Within optB88-vdW, Fr2MoAgCl6 (Fm-3m) is found to have a unit-cell volume of 1128 Å³ and a number of atoms in the cell of 40.